formula  symmetry  case  theory  remark  result
Ca2PN3  Cmce  electrons  HSE06 + SOC  -  highest power factor over relaxation time (300 K) 8.7 ×10¹⁰ W/(m K² s); highest power factor over relaxation time (600 K) 27 ×10¹⁰ W/(m K² s); highest power factor over relaxation time (900 K) 48 ×10¹⁰ W/(m K² s)
hexagonal-diamond Ge  -  free carriers (electrons)  HSE06 + SOC  -  highest power factor over relaxation time (with a coefficient of at least 100 microvolt per K, 600 K) 74 ×10¹⁰ W/(m K² s)
CaThBr6  Pmma  electrons  r2SCAN + SOC  The electrons are so heavy that they may hop rather than move in bands, which the calculation assumes  highest power factor over relaxation time (300 K) 2.4 ×10¹⁰ W/(m K² s); highest power factor over relaxation time (600 K) 1.8 ×10¹⁰ W/(m K² s); highest power factor over relaxation time (900 K) 1.7 ×10¹⁰ W/(m K² s)
SrCd$_2$As$_2$  P$\bar{3}$m1, trigonal  free carriers (electrons)  HSE06 + SOC  -  highest power factor over relaxation time (300 K) 3.4 ×10¹⁰ W/(m K² s); highest power factor over relaxation time (600 K) 11 ×10¹⁰ W/(m K² s); highest power factor over relaxation time (900 K) 21 ×10¹⁰ W/(m K² s)